DFT results

Na2LiInBr2Cl4 (P1, triclinic) was studied in DFT (r2SCAN), where its volume of the unit cell equals 265.4 Å³ and its number of atoms in the cell equals 10.

Within SevenNet-l3i5 (machine-learned potential), Cd2Hg2Se3Te (P3m1, trigonal) is found to have a volume of the unit cell of 256.1 Å³, a number of atoms in the cell of 8 and a volume per atom of 32.02 Å³.

Within SCAN, cristobalite-like BPO4 is found to have a volume of the unit cell of 125.4 Å³ and a number of formula units Z of 2.

Within DFT (LDA), LaCoBN (P4/nmm, tetragonal) is found to have a volume of the unit cell of 97.61 Å³, a number of atoms in the cell of 8 and a volume per atom of 12.20 Å³.

Mo3WIr2Ni2 (Fmm2, orthorhombic) was studied in DFT (r2SCAN), where its volume of the unit cell equals 446.3 Å³ and its number of formula units Z equals 4.

ScN (P42/mnm, tetragonal) was studied in DFT (r2SCAN), where its volume of the unit cell (8 atoms) equals 119.4 Å³ and its volume per atom equals 14.92 Å³.

Within DFT-PBEsol, Ba2Ca2InGa3Al4 (I4mm, tetragonal) is found to have a volume of the unit cell of 609.2 Å³, a number of formula units Z of 2 and a volume per atom of 25.38 Å³.

Within DFT-PBEsol, TaTcIrAl (F-43m, cubic) is found to have a volume of the unit cell of 235.3 Å³ and a number of formula units Z of 4.